DFT results

Y2MgCu16 (R3m) | r2SCAN meta-GGA | Fermi-level density of states: 0.45 per eV per atom
RbMgMoF6 (Imma, no. 74) | r2SCAN+U | net magnetization: 0.33 μB/atom
cubic TiW (100) [bcc (100)]/rhombohedral CuAlO2 (01-12) | r2SCAN+rVV10 (remark: this method failed a lab check: work of separation) | work of separation W_sep: 2.04 J m⁻²
RbBeP (Pnma, no. 62) | r2SCAN+rVV10 shifted to the HSE06 gap | long-wavelength limit of the optical refractive index n∞: 2.32 | high-frequency relative permittivity: 5.37 | index of refraction at 589 nm: 2.52 | static electronic birefringence: 0.328 | 589 nm birefringence: 0.481 | reciprocal dispersive power: 7.4
Cs2SCl4IBr (I4mm, no. 107) | DFT (PBEsol) | volume per atom: 31.3 Å^3/atom
MnPdPtO6 (P-31c, no. 163), non-spin-polarized | SCAN+rVV10 | ΔE vs. FM start: 2464 meV per Mn atom
tetragonal Mo5Si3 (110)/cubic GaSb (110) | r2SCAN+rVV10 | shortest nearest-neighbor distance across the interface: 2.40 Å | interfacial dipole energy: 0.0474 eV
C36H30Cl6Te3 (R-3, no. 148) | r2SCAN+rVV10 | energy above hull (E_hull): 170 meV/atom | atomization energy per atom: 4.88 eV/atom | crystallographic density Dx: 1.94 g cm⁻³ | energy of formation including the spin-orbit interaction: -0.039 eV/atom
Na2LiPb (F-43m, no. 216) | DFT (PBEsol) | elastic tensor component C44: 16.46 GPa | polycrystalline Poisson's ratio ν (Hill average): 0.303
CaPd2In2 (P21/m, no. 11) | r2SCAN meta-GGA | imaginary dielectric function ε2 (interband only) at 3 eV: 9.4 | imaginary dielectric function ε2 (interband only) at 5 eV: 4.8
MgGa3Al (Cmce, no. 64) | r2SCAN meta-GGA | Fermi-level density of states: 0.31 per eV per atom
Na2Al(OH)4Cl (P4/nmm) | r2SCAN meta-GGA | elastic constant C11: 54.2 GPa | elastic constant C12: 23.0 GPa | elastic constant C13: 26.9 GPa | elastic constant C33: 54.5 GPa | elastic constant C44: 26.2 GPa | elastic constant C66: 17.1 GPa